DFT results

At the r2SCAN level, SrB12H12 (space group P31c) (T = 300 K) shows a constant-volume heat capacity of 1.50 MJ/(m³ K).
According to r2SCAN, α-GaPO4 (space group P3121) (at 300 K) has a constant-volume heat capacity of 2.07 MJ/(m³ K).
According to r2SCAN, Ca4(CN2)N2 (space group Pnma) (at 300 K) has a constant-volume heat capacity of 2.07 MJ/(m³ K).
According to r2SCAN, ytterbium gallium garnet (Yb3Ga5O12) (T = 600 K) has a constant-volume heat capacity of 3.39 MJ/(m³ K) and a 100 × F_cubic/F_harmonic at classical thermal displacements of 21.